Calculated properties

## InSnICl2 (P1, no. 1)
r2SCAN+rVV10 results
energy above hull: 81 meV/atom
cohesive energy: 2.91 eV/atom
density: 4.27 g/cm³
formation energy with spin-orbit coupling: -0.864 eV/atom

## Ba2GeO4 (P21/c), Ge vacancy
r2SCAN with HSE06 band edges results
remark: further charges may be stable
transition level above valence band (0/-2): 2.77 eV
transition level below conduction band (0/-2): 3.06 eV
transition level above valence band (-3/-4): 3.36 eV
transition level below conduction band (-3/-4): 2.46 eV

## Be2Si (Fm-3m, no. 225)
r2SCAN results
density: 2.07 g/cm³
energy above competing phases: 252 meV/atom
cohesive energy: 3.84 eV/atom
states at Fermi level: 0.12 per eV per atom

## Ba2Mg3F10 (C2/m, no. 12)
r2SCAN results
electron mass (at 21° from the normal to the ab plane): 0.47 m_e
electron mass (along b): 0.54 m_e
electron mass (at 21° from a): 0.58 m_e

## AgAlP2S6 (Fdd2)
r2SCAN results
powder d: 3.25 pm/V
largest d with pump and harmonic polarised alike: 6.26 pm/V
Miller ratio: 0.047 pm/V

## Ga4TiO8 (20-1) surface (C2/m, no. 12)
r2SCAN results
surface energy: 0.8 J/m²

## SrCa3Pt (C2)
r2SCAN results
plasma frequency: 2.34 eV
rms Fermi velocity: 3.86 ×10⁵ m/s
resistivity times mean free path: 36.1 ×10⁻¹⁶ Ω m²
lowest plasma frequency: 2.29 eV
highest plasma frequency: 2.44 eV
resistivity times mean free path along best axis: 33.5 ×10⁻¹⁶ Ω m²

## CaNiP2O7 (P2_1/c, no. 14)
r2SCAN+U results
energy above hull: 27 meV/atom
density: 3.59 g/cm³

## SrZnSnSe4 (Ama2, no. 40)
G0W0@r2SCAN results
theoretical excess of the least direct gap over the band gap by G0W0, before the exciton: 0.05 eV

## VSbO2Cl (P2_1/m, no. 11)
r2SCAN+U results
electrons per atom (filled shells, V 3d): 3.5
band centre from the valence band top (filled shells, V 3d): -1.31 eV
electrons per atom (filled shells, Sb 5s): 1.6
band centre from the valence band top (filled shells, Sb 5s): -8.12 eV
electrons per atom (filled shells, Sb 5p): 1.5
band centre from the valence band top (filled shells, Sb 5p): -5.61 eV

## SbPS (P1, no. 1)
r2SCAN+rVV10 results
electron mass within layers: 0.50 m_e
electron density of states mass: 0.81 m_e
effective density of conduction states at 300 K: 1.8e+19 per cm³
distance to the next conduction band: 0.29 eV
hole mass: 0.47 m_e
hole mass within layers: 0.39 m_e

## BaSrPt4Sn2 (P-6m2, no. 187)
r2SCAN results
states at the Fermi level: 0.44 per eV per atom